r2SCAN+rVV10 predicts that AgAuO2 (C2/m) has a cell volume (Z = 4) of 228.6 Å³. DFT-r2SCAN gives NaBiTe2 (R-3m) a cell volume (hexagonal axes) of 396.2 Å³, a number of formula units Z of 3 and a volume per atom of 33.02 Å³. DFT-r2SCAN gives RbPtO6I (P312) a cell volume (Z = 1) of 149.3 Å³. PET-MAD-S 1.6 (machine-learned potential) gives ordered Ba0.25Ca0.75Se (P4/mmm) a cell volume of 233.3 Å³, a number of atoms in the cell of 8 and a volume per atom of 29.16 Å³. DFT-PBEsol predicts that Mg2Sc2Ta (I4/mmm) has a cell volume of 213.6 Å³ and a number of atoms in the cell of 10. PET-OMAD-S+D3(BJ) (machine-learned potential) gives GaAl4P5 (I-4) a cell volume of 397.7 Å³ and a number of formula units Z of 2. PET-OMat-S (machine-learned potential) gives BaZnBiH (P3m1) a cell volume of 101.1 Å³ and a number of formula units Z of 1. DFT-r2SCAN predicts that MgGa2Te4 (I-4) has a cell volume (Z = 2) of 457.4 Å³ and a volume per atom of 32.67 Å³. PBE+U gives RbCoRhF6 (Imma) a cell volume of 577.4 Å³, a number of formula units Z of 4 and a volume per atom of 16.04 Å³. DFT-r2SCAN predicts that Sr5La (Amm2) has a cell volume (12 atoms) of 635.5 Å³ and a volume per atom of 52.96 Å³. MACE-MPA-0 (machine-learned potential) predicts that MoCrB8 (P-1) has a cell volume of 80.82 Å³ and a number of formula units Z of 1. r2SCAN+rVV10 predicts that Sr2AgTe3 (Cmcm) has a cell volume of 790.6 Å³ and a number of formula units Z of 4.